First-principles data

formula & symmetry & system & functional & result & experimental value \\
\hline
AsFe₃ & #221 & double counting: fixed, kelvin: 600 & PBEsol+DMFT at 600 K with a fixed double counting, paramagnetic & calculated paramagnetic-phase band gap from dynamical mean-field theory 0.0 eV; mass enhancement m*/m from DFT+DMFT 5.3; coefficient of the T-linear electronic heat capacity per formula unit in DMFT 176.0 mJ/(mol K²); largest persistent on-site moment along one axis in the paramagnetic DMFT solution 1.9 μB; largest DMFT instantaneous on-site magnetic moment (z component) 2.40 μB & - \\
BrSV & #59 & double counting: following, kelvin: 600 & PBEsol+DMFT at 600 K, paramagnetic & calculated paramagnetic-phase band gap from dynamical mean-field theory 0.0 eV; mass enhancement m*/m from DFT+DMFT 4.8; coefficient of the T-linear electronic heat capacity per formula unit in DMFT 70.1 mJ/(mol K²); largest persistent on-site moment along one axis in the paramagnetic DMFT solution 2.0 μB; largest DMFT instantaneous on-site magnetic moment (z component) 2.36 μB & - \\
NiPV & #62 & double counting: fixed, kelvin: 600 & PBEsol+DMFT at 600 K with a fixed double counting, paramagnetic & calculated paramagnetic-phase band gap from dynamical mean-field theory 0.0 eV; mass enhancement m*/m from DFT+DMFT 1.4; coefficient of the T-linear electronic heat capacity per formula unit in DMFT 5.5 mJ/(mol K²); largest persistent on-site moment along one axis in the paramagnetic DMFT solution 0.4 μB; largest DMFT instantaneous on-site magnetic moment (z component) 1.95 μB & - \\
CrO₆SrTe & #9 & double counting: following, kelvin: 1200 & PBEsol+DMFT at 1200 K, paramagnetic & calculated paramagnetic-phase band gap from dynamical mean-field theory 0.0 eV; largest persistent on-site moment along one axis in the paramagnetic DMFT solution 2.0 μB; largest DMFT instantaneous on-site magnetic moment (z component) 2.31 μB & - \\
Co₃RuS₈ & #148 & - & PBEsol+DMFT at 600 K with a fixed double counting, paramagnetic & calculated paramagnetic-phase band gap from dynamical mean-field theory 0.0 eV; mass enhancement m*/m from DFT+DMFT 2.8; coefficient of the T-linear electronic heat capacity per formula unit in DMFT 66.3 mJ/(mol K²); largest DMFT instantaneous on-site magnetic moment (z component) 1.54 μB; largest persistent on-site moment along one axis in the paramagnetic DMFT solution 0.9 μB & - \\
As₂Co₂La & #139 & double counting: fixed, kelvin: 600 & PBEsol+DMFT at 600 K with a fixed double counting, paramagnetic & calculated paramagnetic-phase band gap from dynamical mean-field theory 0.0 eV; mass enhancement m*/m from DFT+DMFT 1.9; coefficient of the T-linear electronic heat capacity per formula unit in DMFT 43.5 mJ/(mol K²); largest persistent on-site moment along one axis in the paramagnetic DMFT solution 0.5 μB; largest DMFT instantaneous on-site magnetic moment (z component) 1.44 μB & - \\
CaCo₄Cu₃O₁₂ & #204 & double counting: following, kelvin: 600 & PBEsol+DMFT at 600 K, paramagnetic & calculated paramagnetic-phase band gap from dynamical mean-field theory 0.0 eV; mass enhancement m*/m from DFT+DMFT 1.5; coefficient of the T-linear electronic heat capacity per formula unit in DMFT 74.9 mJ/(mol K²); largest persistent on-site moment along one axis in the paramagnetic DMFT solution 0.4 μB; largest DMFT instantaneous on-site magnetic moment (z component) 1.36 μB & - \\
NaLa2Ni2N3 & I4/mmm & double counting: following, kelvin: 600 & PBEsol+DMFT at 600 K, paramagnetic & calculated paramagnetic-phase band gap from dynamical mean-field theory 0.0 eV; mass enhancement m*/m from DFT+DMFT 1.3; coefficient of the T-linear electronic heat capacity per formula unit in DMFT 11.1 mJ/(mol K²); largest persistent on-site moment along one axis in the paramagnetic DMFT solution 0.1 μB; largest DMFT instantaneous on-site magnetic moment (z component) 1.03 μB & - \\
KCrTe2 & R-3m & double counting: following, kelvin: 600 & PBEsol+DMFT at 600 K, paramagnetic & calculated paramagnetic-phase band gap from dynamical mean-field theory 0.6 eV; largest persistent on-site moment along one axis in the paramagnetic DMFT solution 3.4 μB; largest DMFT instantaneous on-site magnetic moment (z component) 3.63 μB & - \\
diaspore-type FFeHO & - & double counting: following, kelvin: 600 & PBEsol+DMFT at 600 K, paramagnetic & calculated paramagnetic-phase band gap from dynamical mean-field theory 3.7 eV; largest persistent on-site moment along one axis in the paramagnetic DMFT solution 3.9 μB; largest DMFT instantaneous on-site magnetic moment (z component) 3.91 μB & - \\
CrLi₂O₃ & #12 & u: 7.5, double counting: following, kelvin: 600 & PBEsol+DMFT at 600 K with U = 7.5 eV, paramagnetic & calculated paramagnetic-phase band gap from dynamical mean-field theory 0.0 eV; largest persistent on-site moment along one axis in the paramagnetic DMFT solution 2.0 μB; largest DMFT instantaneous on-site magnetic moment (z component) 2.31 μB & - \\
infinite-layer FeO₂Sr & - & double counting: following, kelvin: 600 & PBEsol+DMFT at 600 K, paramagnetic & calculated paramagnetic-phase band gap from dynamical mean-field theory 1.1 eV; largest persistent on-site moment along one axis in the paramagnetic DMFT solution 3.8 μB; largest DMFT instantaneous on-site magnetic moment (z component) 3.85 μB & - \\
Co₂GeLi & #225 & double counting: fixed, kelvin: 600 & PBEsol+DMFT at 600 K with a fixed double counting, paramagnetic & calculated paramagnetic-phase band gap from dynamical mean-field theory 0.0 eV; mass enhancement m*/m from DFT+DMFT 1.5; coefficient of the T-linear electronic heat capacity per formula unit in DMFT 5.7 mJ/(mol K²); largest persistent on-site moment along one axis in the paramagnetic DMFT solution 0.2 μB; largest DMFT instantaneous on-site magnetic moment (z component) 1.37 μB & - \\
D022-GaMn₃ & - & double counting: fixed, kelvin: 600 & PBEsol+DMFT at 600 K with a fixed double counting, paramagnetic & calculated paramagnetic-phase band gap from dynamical mean-field theory 0.0 eV; largest persistent on-site moment along one axis in the paramagnetic DMFT solution 2.9 μB; largest DMFT instantaneous on-site magnetic moment (z component) 3.27 μB & GaMn3 (tetragonal DO22, I4/mmm): band gap 0 eV (a metal, no gap) \\
FeO₇SnY₂ & #12 & double counting: following, kelvin: 1200 & PBEsol+DMFT at 1200 K, paramagnetic & calculated paramagnetic-phase band gap from dynamical mean-field theory 1.0 eV; largest persistent on-site moment along one axis in the paramagnetic DMFT solution 4.5 μB; largest DMFT instantaneous on-site magnetic moment (z component) 4.59 μB & - \\
MnRhP & P-62m & - & PBEsol+DMFT at 600 K with a fixed double counting, paramagnetic & calculated paramagnetic-phase band gap from dynamical mean-field theory 0.0 eV; largest DMFT instantaneous on-site magnetic moment (z component) 3.52 μB; largest persistent on-site moment along one axis in the paramagnetic DMFT solution 3.3 μB & - \\
FeMo₂NbSe₈ & #25 & - & PBEsol+DMFT at 600 K with a fixed double counting, paramagnetic & calculated paramagnetic-phase band gap from dynamical mean-field theory 0.0 eV; mass enhancement m*/m from DFT+DMFT 1.5; coefficient of the T-linear electronic heat capacity per formula unit in DMFT 8.6 mJ/(mol K²); largest DMFT instantaneous on-site magnetic moment (z component) 1.82 μB; largest persistent on-site moment along one axis in the paramagnetic DMFT solution 0.5 μB & - \\
3C-barium ruthenate & - & double counting: following, kelvin: 600 & PBEsol+DMFT at 600 K, paramagnetic & calculated paramagnetic-phase band gap from dynamical mean-field theory 0.0 eV; mass enhancement m*/m from DFT+DMFT 2.3; coefficient of the T-linear electronic heat capacity per formula unit in DMFT 37.0 mJ/(mol K²); largest persistent on-site moment along one axis in the paramagnetic DMFT solution 1.1 μB; largest DMFT instantaneous on-site magnetic moment (z component) 1.79 μB & - \\
Co2Ni3Zn5 & P4/mmm & double counting: fixed, kelvin: 600 & PBEsol+DMFT at 600 K with a fixed double counting, paramagnetic & calculated paramagnetic-phase band gap from dynamical mean-field theory 0.0 eV; mass enhancement m*/m from DFT+DMFT 2.2; coefficient of the T-linear electronic heat capacity per formula unit in DMFT 39.0 mJ/(mol K²); largest persistent on-site moment along one axis in the paramagnetic DMFT solution 0.8 μB; largest DMFT instantaneous on-site magnetic moment (z component) 1.49 μB & - \\
CrF₅Sc & #15 & double counting: following, kelvin: 600 & PBEsol+DMFT at 600 K, paramagnetic & calculated paramagnetic-phase band gap from dynamical mean-field theory 3.6 eV; largest persistent on-site moment along one axis in the paramagnetic DMFT solution 3.9 μB; largest DMFT instantaneous on-site magnetic moment (z component) 3.95 μB & - \\
LiCo2O4 & Fd-3m & j: 0.65, double counting: following, kelvin: 600 & PBEsol+DMFT at 600 K with J = 0.65 eV, paramagnetic & calculated paramagnetic-phase band gap from dynamical mean-field theory 0.0 eV; mass enhancement m*/m from DFT+DMFT 1.7; coefficient of the T-linear electronic heat capacity per formula unit in DMFT 35.1 mJ/(mol K²); largest persistent on-site moment along one axis in the paramagnetic DMFT solution 0.4 μB; largest DMFT instantaneous on-site magnetic moment (z component) 1.29 μB & - \\
CoNi & #129 & double counting: fixed, kelvin: 600 & PBEsol+DMFT at 600 K with a fixed double counting, paramagnetic & calculated paramagnetic-phase band gap from dynamical mean-field theory 0.0 eV; mass enhancement m*/m from DFT+DMFT 2.3; coefficient of the T-linear electronic heat capacity per formula unit in DMFT 37.4 mJ/(mol K²); largest persistent on-site moment along one axis in the paramagnetic DMFT solution 1.0 μB; largest DMFT instantaneous on-site magnetic moment (z component) 1.69 μB & - \\
Cl₆CsNiW & #51 & double counting: following, kelvin: 600 & PBEsol+DMFT at 600 K, paramagnetic & calculated paramagnetic-phase band gap from dynamical mean-field theory 0.0 eV; mass enhancement m*/m from DFT+DMFT 1.0; coefficient of the T-linear electronic heat capacity per formula unit in DMFT 3.7 mJ/(mol K²); largest persistent on-site moment along one axis in the paramagnetic DMFT solution 1.9 μB; largest DMFT instantaneous on-site magnetic moment (z component) 1.91 μB & - \\
inverse Heusler CoFe₂Ga & - & double counting: fixed, kelvin: 600 & PBEsol+DMFT at 600 K with a fixed double counting, paramagnetic & calculated paramagnetic-phase band gap from dynamical mean-field theory 0.0 eV; largest persistent on-site moment along one axis in the paramagnetic DMFT solution 2.4 μB; largest DMFT instantaneous on-site magnetic moment (z component) 2.69 μB & - \\